Computed values

r2SCAN run on MgNi7P2 (I4/mmm) finished: mean net atomic charge of Mg from Bader analysis = 1.59 e, mean net atomic charge of Ni from Bader analysis = -0.13 e, mean net atomic charge of P from Bader analysis = -0.35 e
r²SCAN+U run on orthorhombic NaFe3O5 (Pnnm, #58) finished: formation energy relative to the convex hull = 17 meV atom⁻¹, density ρ = 4.61 g cm⁻³
r²SCAN+rVV10 run on TeS (P1) finished: ω_max = 422 1/cm, maximum longitudinal phonon frequency at the Gamma point = 422 1/cm, ⟨ωph⟩ = 154 1/cm, Debye temperature from the mean lattice vibrational frequency = 296 K, widest gap in the phonon density of states = 110 1/cm, E_ZPE = 28.7 meV atom⁻¹
r²SCAN+rVV10 run on amorphous (SnO2)0.719(SiO2)0.24(In2O3)0.042 (remark: a learned potential made the glass) finished: density ρ = 5.48 g cm⁻³
r2SCAN run on NdNiP (P63/mmc) finished: interband imaginary permittivity ε″ at 0.5 eV = 20, interband imaginary permittivity ε″ at 0.75 eV = 22, interband imaginary permittivity ε″ at 1 eV = 20, interband imaginary permittivity ε″ at 1.25 eV = 21, interband imaginary permittivity ε″ at 1.5 eV = 15, interband imaginary permittivity ε″ at 2 eV = 10
r2SCAN run on Sr6BiAl(BO3)6 (R-3), at 600 K finished: median mean free path of heat-carrying phonons = 7.8 nm, median group velocity vg of the heat carriers = 2.7 km/s, median phonon lifetime (heat-carrying modes) = 2.1 ps
r²SCAN+rVV10 run on 1L WSSe (S side down) contacted by Nb2CS2 finished: unrelaxed separation energy per unit area = 0.360 J/m^2, vertical separation dz at the interface = 3.14 Å, work function Φ of the contact = 5.78 eV, change in E_vac after adding the 2D layer = -0.966 eV
r²SCAN+rVV10 run on monoclinic Au2InSnBi (C2/m, #12) finished: Bi 6p partial density of states at the Fermi level per eV per Bi atom = 0.57